| formula | space group | method | WGP extinction ratio at λ = 365 nm [dB] | optical transmittance of the wire grid at a wavelength of 365 nm [%] |
|---|---|---|---|---|
| tetragonal Sr2Rh7P6 | P-421m, #113 | Meep, on r2SCAN | 23.8 | 65 |
| CrB-type tungsten monoboride | - | Meep, on r2SCAN | 25.6 | 65 |